compound	space group	system	functional	result
Hf2Si	I4/mcm	-	the Boltzmann equation for a metal (r2SCAN, scaled by Ziman's formula, with PBEsol's spin-orbit correction)	ρph(77 K) from Ziman's resistivity formula 3.81 μΩ-cm
half-Heusler HoAuSn(110) covered by cubic niobium carbide (100)	-	-	r2SCAN+rVV10	shortest nearest-neighbour distance across the interface 2.45 Å; interfacial dipole -0.173 eV
ZnIrAsO6	P-31c	calculated at 300 K	DFT-r2SCAN	median heat-carrier speed in the most thermally conductive direction 2.3 km s⁻¹; median relaxation time of heat-carrying phonons along the highest-κ direction 11 ps
NaSrVS4	P21/m	-	DFT-r2SCAN	splitting of the top two valence bands 0.22 eV